First-principles data

compound, symmetry, case, experimental value, functional, result
Mn₂CaP₂, "I4/mmm, #139", +0.5% equibiaxial strain in (001), -, PBEsol+DMFT, electronic heat capacity coefficient γ 44.735 mJ/(mol K²)
Mo₂V, "P3̄m1, #164", -, -, "r2SCAN, harmonic, at constant volume", harmonic heat capacity at 298 K by r2SCAN 68.1 J/(mol K)
NbScGe, "I4/mmm, #139", "(001) surface, 22.2 Å thick layer", -, PBEsol+DMFT, electronic heat capacity coefficient γ 8.418 mJ/(mol K²)
AgRhBa₄, "C2/c, #15", -, -, r2SCAN+rVV10, energy above hull 29 meV/atom; cohesive energy 3.16 eV/atom; states at Fermi level 0.39 per eV per atom; unenhanced Sommerfeld coefficient 5.46 mJ/(mol K²); density 5.15 g/cm³
Fe₇ScZr, "Cm, #8", -, -, PBEsol+DMFT, electronic heat capacity coefficient γ 151.29 mJ/(mol K²)
PdNiCo₂, "P4/nmm, #129", -, -, r2SCAN, energy above hull 64 meV/atom; cohesive energy 4.51 eV/atom; states at Fermi level 0.77 per eV per atom; unenhanced Sommerfeld coefficient 7.28 mJ/(mol K²); density 9.91 g/cm³
GaAu₅Sb, "P4/mmm, #123", -, -, r2SCAN, energy above hull 109 meV/atom; cohesive energy 3.18 eV/atom; states at Fermi level 0.31 per eV per atom; unenhanced Sommerfeld coefficient 5.11 mJ/(mol K²); density 14.26 g/cm³; formation energy with spin-orbit coupling 0.027 eV/atom
La3Mg4Ir4, Immm, -, -, r2SCAN, energy above hull 61 meV/atom; cohesive energy 4.84 eV/atom; states at Fermi level 0.39 per eV per atom; unenhanced Sommerfeld coefficient 10.1 mJ/(mol K²); density 9.03 g/cm³; formation energy with spin-orbit coupling -0.525 eV/atom
Co₂Ta, "Fd3̄m, #227", at the lattice parameters of PuCo₂, -, PBEsol+DMFT, electronic heat capacity coefficient γ 22.791 mJ/(mol K²)
MnZn₃Se₄, "I4̄2m, #121", -, -, r2SCAN, vibrational entropy (50 K) 38.4 J/(mol K); vibrational entropy (100 K) 108.0 J/(mol K); vibrational entropy (200 K) 217.6 J/(mol K); vibrational entropy (298 K) 292.0 J/(mol K); vibrational entropy (600 K) 427.2 J/(mol K); vibrational entropy (1000 K) 528.0 J/(mol K)
Sn₂Zn₂Sb₃P, "C2, #5", -, -, r2SCAN+rVV10, vibrational entropy (50 K) 49.6 J/(mol K); vibrational entropy (100 K) 123.2 J/(mol K); vibrational entropy (200 K) 233.6 J/(mol K); vibrational entropy (298 K) 306.4 J/(mol K); vibrational entropy (600 K) 442.4 J/(mol K); vibrational entropy (1000 K) 543.2 J/(mol K)
PtPd₄Ba₇, "Cm, #8", -, -, r2SCAN, energy above hull 44 meV/atom; cohesive energy 3.57 eV/atom; states at Fermi level 0.51 per eV per atom; unenhanced Sommerfeld coefficient 14.3 mJ/(mol K²); density 5.97 g/cm³; formation energy with spin-orbit coupling -0.528 eV/atom
Ta3TiC4, Pmmm, -, -, PBEsol+DMFT, electronic heat capacity coefficient γ 6.824 mJ/(mol K²)
AgTi₆Se₈, "R3̄, #148", -, -, PBEsol+DMFT, electronic heat capacity coefficient γ 59.77 mJ/(mol K²)
Ga₂Zr₂Mg, "P4/mbm, #127", -, -, "r2SCAN, harmonic, at constant volume", harmonic heat capacity at 298 K by r2SCAN 116.5 J/(mol K)
CoCO3, Pnma, -, CoCO3 (R-3c): heat capacity 80.1 J/(mol K) (298 K), r2SCAN+U, isochoric heat capacity (50 K) 9.5 J/(mol K); isochoric heat capacity (100 K) 32.5 J/(mol K); isochoric heat capacity (200 K) 61.5 J/(mol K); isochoric heat capacity (298 K) 77.0 J/(mol K); isochoric heat capacity (600 K) 103.0 J/(mol K); isochoric heat capacity (1000 K) 115.0 J/(mol K)